DFT results

- β-calcium orthosilicate, V$_{O}$ center, Wyckoff site 4e at 0.15, 0.17, 0.14, growth conditions giving the lowest defect formation energy: r2SCAN with HSE06 band edges defect formation energy at the valence band maximum (q = +2) -6.19 eV, defect formation energy at the valence band maximum (q = +1) -1.79 eV, defect formation energy at the valence band maximum (q = 0) 1.21 eV, defect formation energy at the valence band maximum (q = -1) 7.35 eV, defect formation energy at the valence band maximum (q = -2) 14.15 eV
- LiBeN [P2$_{1}$/c, monoclinic], V$_{Be}$ center, Δμ at the growth limit of lowest defect ΔH$_{f}$: r2SCAN with HSE06 band edges defect formation energy at the valence band maximum (q = +4) 1.90 eV, defect formation energy at the valence band maximum (q = +3) 1.77 eV, defect formation energy at the valence band maximum (q = 0) 3.86 eV, defect formation energy at the valence band maximum (q = -1) 5.28 eV, defect formation energy at the valence band maximum (q = -2) 7.42 eV
- Ag$_{2}$SnTe$_{2}$S [Cmc2$_{1}$, orthorhombic], F$_{Te}$ center, Δμ at the growth limit of lowest defect ΔH$_{f}$: r2SCAN+rVV10 with HSE06 band edges defect formation energy at the valence band maximum (q = +1) 0.88 eV, defect formation energy at the valence band maximum (q = -1) 1.40 eV
- TiSnO$_{4}$ [I4$_{1}$md, tetragonal], Cl$_{O}$ center, Wyckoff position 8b at (0, 0.2, 0.24), most favourable chemical potential limit for the defect: r2SCAN with HSE06 band edges (remark: further charges may be stable) defect formation energy at the valence band maximum (q = 0) 2.72 eV
- CuAu-ordered InGaP$_{2}$ [P$\bar{4}$m2, tetragonal], P$_{In}$ center, Δμ at the growth limit of lowest defect ΔH$_{f}$: r2SCAN with HSE06 band edges defect formation energy at the valence band maximum (q = +2) -0.02 eV, defect formation energy at the valence band maximum (q = +1) 0.89 eV, defect formation energy at the valence band maximum (q = 0) 1.98 eV, defect formation energy at the valence band maximum (q = -1) 3.57 eV, defect formation energy at the valence band maximum (q = -2) 5.47 eV
- Bi$_{2}$TeO$_{6}$ [P2$_{1}$/c, monoclinic], V$_{Te}$ center, in equilibrium with the competing phases the host would decompose into: r2SCAN with HSE06 band edges defect formation energy at the valence band maximum (q = -4) 13.47 eV, defect formation energy at the valence band maximum (q = -6) 18.98 eV
- Zr$_{2}$SeS$_{3}$ [C2/m, monoclinic], F$_{S}$ center, 4i, frac. coords. 0.37 0 0.05, growth conditions minimizing the defect's E$_{form}$: r2SCAN+rVV10 with HSE06 band edges defect formation energy at the valence band maximum (q = +1) -0.44 eV, defect formation energy at the valence band maximum (q = 0) 0.89 eV
- K$_{3}$Na$_{2}$SnP$_{3}$ [Cmce, orthorhombic], Na$_{K}$ center, 8f site at (0, 0.24, 0.18), most favorable growth conditions for the defect: r2SCAN+rVV10 with HSE06 band edges defect formation energy at the valence band maximum (q = +2) 0.31 eV, defect formation energy at the valence band maximum (q = +1) 0.03 eV, defect formation energy at the valence band maximum (q = 0) 0.14 eV, defect formation energy at the valence band maximum (q = -1) 2.38 eV, defect formation energy at the valence band maximum (q = -2) 4.67 eV
- Hf$_{2}$N$_{2}$Se [P6$_{3}$/mmc, hexagonal], Al$_{Hf}$ center, Δμ at the growth limit of lowest defect ΔH$_{f}$: r2SCAN with HSE06 band edges defect formation energy at the valence band maximum (q = 0) 2.71 eV, defect formation energy at the valence band maximum (q = -1) 2.72 eV
- Li$_{4}$CaB$_{10}$O$_{16}$(OH)$_{4}$ [Pnc2, orthorhombic], V$_{O}$ center, 4c position, (x, y, z) = (0.39, 0.09, 0.06), growth chemical potentials minimizing the defect's E$_{form}$: r2SCAN with HSE06 band edges (remark: further charges may be stable) defect formation energy at the valence band maximum (q = +2) -2.18 eV, defect formation energy at the valence band maximum (q = +1) 1.10 eV, defect formation energy at the valence band maximum (q = 0) 4.21 eV
- strontium orthogermanate [Fddd, orthorhombic], V$_{O}$ center, Δμ at the growth limit of lowest defect ΔH$_{f}$: r2SCAN with HSE06 band edges (remark: further charges may be stable) defect formation energy at the valence band maximum (q = +2) -4.14 eV, defect formation energy at the valence band maximum (q = +1) -1.54 eV, defect formation energy at the valence band maximum (q = 0) 0.82 eV
- Ca$_{6}$Sb$_{2}$AsP [P2$_{1}$/c, monoclinic], V$_{P}$ center, Δμ at the growth limit of lowest defect ΔH$_{f}$: r2SCAN+rVV10 with HSE06 band edges (remark: further charges may be stable) defect formation energy at the valence band maximum (q = +3) -0.03 eV, defect formation energy at the valence band maximum (q = +2) -0.03 eV, defect formation energy at the valence band maximum (q = +1) 0.75 eV
- Cu$_{2}$HfTe$_{3}$ [C2/m, monoclinic], F$_{Te}$ center, 4i, frac. coords. 0.42 0 0.64, growth conditions minimizing the defect's E$_{form}$: r2SCAN with HSE06 band edges defect formation energy at the valence band maximum (q = +1) 1.42 eV, defect formation energy at the valence band maximum (q = 0) 1.90 eV
- Bi2P4O13 [C2/c], O vacancy, site 8f at 0.11 0.49 0.39, in the growth that favours it most: r2SCAN with HSE06 band edges defect formation energy at the valence band maximum (q = +2) -4.92 eV, defect formation energy at the valence band maximum (q = +1) -1.02 eV, defect formation energy at the valence band maximum (q = 0) 1.08 eV, defect formation energy at the valence band maximum (q = -1) 6.02 eV, defect formation energy at the valence band maximum (q = -2) 12.09 eV
- stannite-type copper cadmium tin selenide, Sb$_{Sn}$ center, Δμ at the growth limit of lowest defect ΔH$_{f}$: r2SCAN with HSE06 band edges defect formation energy at the valence band maximum (q = +1) 0.25 eV, defect formation energy at the valence band maximum (q = 0) 0.82 eV, defect formation energy at the valence band maximum (q = -1) 1.75 eV
- AgMgGaSe$_{3}$ [Cm, monoclinic], Li$_{Mg}$ center, Δμ at the growth limit of lowest defect ΔH$_{f}$: r2SCAN+rVV10 with HSE06 band edges (remark: further charges may be stable) defect formation energy at the valence band maximum (q = -1) 0.64 eV
- delta-germanium disulphide, Ga$_{Ge}$ center, Δμ at the growth limit of lowest defect ΔH$_{f}$: r2SCAN+rVV10 with HSE06 band edges (remark: further charges may be stable) defect formation energy at the valence band maximum (q = +3) 1.48 eV, defect formation energy at the valence band maximum (q = +1) 1.15 eV, defect formation energy at the valence band maximum (q = 0) 1.09 eV, defect formation energy at the valence band maximum (q = -1) 2.06 eV
- silver tetrachloroaurate [C2/c, monoclinic], Ag$_{Au}$ center, in equilibrium with the competing phases the host would decompose into: r2SCAN+rVV10 with HSE06 band edges (remark: further charges may be stable) defect formation energy at the valence band maximum (q = 0) 0.87 eV, defect formation energy at the valence band maximum (q = -1) 2.14 eV, defect formation energy at the valence band maximum (q = -2) 4.34 eV
- BaIn2O4 [P21/c], O vacancy, site 4e at 0.09 0.69 0.45, in the growth that favours it most: r2SCAN with HSE06 band edges defect formation energy at the valence band maximum (q = +2) -3.75 eV, defect formation energy at the valence band maximum (q = 0) 1.21 eV
- YInF$_{6}$ [Fm$\bar{3}$m, cubic], Sn$_{In}$ center, Δμ at the growth limit of lowest defect ΔH$_{f}$: r2SCAN with HSE06 band edges defect formation energy at the valence band maximum (q = +1) -5.02 eV, defect formation energy at the valence band maximum (q = 0) 1.43 eV, defect formation energy at the valence band maximum (q = -1) 7.45 eV
- GaTeCl [Pnnm, orthorhombic], V$_{Te}$ center, Δμ at the growth limit of lowest defect ΔH$_{f}$: r2SCAN+rVV10 with HSE06 band edges (remark: further charges may be stable) defect formation energy at the valence band maximum (q = +2) -0.01 eV, defect formation energy at the valence band maximum (q = +1) 1.04 eV, defect formation energy at the valence band maximum (q = 0) 1.48 eV, defect formation energy at the valence band maximum (q = -1) 3.76 eV, defect formation energy at the valence band maximum (q = -2) 5.90 eV
- YAG (yttrium aluminium garnet) [Ia$\bar{3}$d, cubic], Y$_{Al}$ center, Wyckoff site 16a, (x, y, z) = (0, 0, 0), atomic chemical potentials minimizing the defect formation energy: r2SCAN with HSE06 band edges defect formation energy at the valence band maximum (q = 0) 1.11 eV
- ZnMo$_{2}$O$_{7}$ [P2$_{1}$, monoclinic], Mo$_{Zn}$ center, Δμ at the growth limit of lowest defect ΔH$_{f}$: r2SCAN with HSE06 band edges defect formation energy at the valence band maximum (q = +4) -6.67 eV, defect formation energy at the valence band maximum (q = +3) -4.94 eV, defect formation energy at the valence band maximum (q = +2) -2.95 eV, defect formation energy at the valence band maximum (q = +1) -0.31 eV, defect formation energy at the valence band maximum (q = 0) 3.48 eV, defect formation energy at the valence band maximum (q = -1) 7.73 eV
- BaSr2F6 [I4/mmm], interstitial Sr, in the growth that favours it most: r2SCAN with HSE06 band edges (remark: further charges may be stable) defect formation energy at the valence band maximum (q = +2) -11.16 eV
- K$_{2}$Na$_{4}$Be$_{2}$O$_{5}$ [P4$_{2}$/mnm, tetragonal], Na$_{K}$ center, Δμ at the growth limit of lowest defect ΔH$_{f}$: r2SCAN with HSE06 band edges (remark: Its formation energy is below zero at every Fermi level, so either the crystal takes up this defect in bulk, or a competing phase that would limit it isn't listed) defect formation energy at the valence band maximum (q = 0) -0.16 eV
- copper silver sulfide [Pnma, orthorhombic], N$_{S}$ center, Δμ at the growth limit of lowest defect ΔH$_{f}$: r2SCAN with HSE06 band edges defect formation energy at the valence band maximum (q = 0) 3.63 eV, defect formation energy at the valence band maximum (q = -1) 3.66 eV
- alpha-trilithium borate, Si$_{B}$ center, Δμ at the growth limit of lowest defect ΔH$_{f}$: r2SCAN with HSE06 band edges defect formation energy at the valence band maximum (q = +1) -2.58 eV, defect formation energy at the valence band maximum (q = 0) 2.63 eV, defect formation energy at the valence band maximum (q = -1) 7.20 eV
- Zn$_{3}$InGaO$_{6}$ [R3m, rhombohedral], V$_{In}$ center, Δμ at the growth limit of lowest defect ΔH$_{f}$: r2SCAN with HSE06 band edges defect formation energy at the valence band maximum (q = 0) 6.78 eV, defect formation energy at the valence band maximum (q = -3) 11.17 eV
- Be2C [Fm-3m], N on C's site, in the growth that favours it most: r2SCAN with HSE06 band edges defect formation energy at the valence band maximum (q = +1) 0.19 eV, defect formation energy at the valence band maximum (q = 0) 2.09 eV
- hexaindium heptasulfide [P2$_{1}$/m, monoclinic], Br$_{S}$ center, Wyckoff site 2e at 0.56, 0.25, 0.59, growth conditions giving the lowest defect formation energy: r2SCAN with HSE06 band edges defect formation energy at the valence band maximum (q = +1) -0.11 eV, defect formation energy at the valence band maximum (q = 0) 0.69 eV
- Al$_{4}$C$_{2}$SeS [I$\bar{4}$, tetragonal], N$_{Se}$ center, Δμ at the growth limit of lowest defect ΔH$_{f}$: r2SCAN with HSE06 band edges (remark: further charges may be stable) defect formation energy at the valence band maximum (q = 0) 3.28 eV, defect formation energy at the valence band maximum (q = -1) 3.70 eV
- Nb2S9 [P-1], F on S's site, site 2i at 0.4 0.09 0.21, in the growth that favours it most: r2SCAN+rVV10 with HSE06 band edges defect formation energy at the valence band maximum (q = +1) 0.68 eV, defect formation energy at the valence band maximum (q = 0) 0.75 eV, defect formation energy at the valence band maximum (q = -1) 1.45 eV